DFT results

crystal  symmetry  case  method  result
CaMo(PO4)2  C2/m  -  r²SCAN+U  electron mass (along a) 7.6 m_e; electron mass (along b) 17 m_e
TlAsO3  P21/c  (101) surface  r²SCAN  surface energy 0.18 J/m2